DFT results

With DFT (r2SCAN), we obtain for tetragonal BaNi2P2 (I4/mmm) a flat-surface absorptance averaged over the solar spectrum of 47 %, a −ε1/ε2 at 800 nm of 0.60, a R at 800 nm of 56 %, a visible light transmittance of a film 10 nm thick of 53 % and a difference in reflectivity between polarization directions at a wavelength of 800 nm of 1 points. With DFT (r2SCAN), we obtain for orthorhombic Pd3Ag5Cd8 (Pmm2) a flat-surface absorptance averaged over the solar spectrum of 18 %, a −ε1/ε2 at 633 nm of 3.24, a R at 633 nm of 86 %, a visible light transmittance of a film 10 nm thick of 54 %, a difference in reflectivity between polarization directions at a wavelength of 633 nm of 18 points and a second-largest principal plasma energy ħω_p as a fraction of the largest of 0.91.